Calculated properties

MgAsP in C222, 2 + 2 superlattice by HSE06 → mean distance from P to its 4 nearest neighbours 2.434 Å